LaSeS [P2$_1$/c], start: HSE06 | G0W0 from HSE06 with spin-orbit coupling | theoretical band gap 0.66 eV
C$_7$H$_7$N$_5$O$_2$S [P$\bar{1}$] | HSE06 | theoretical band gap 4.78 eV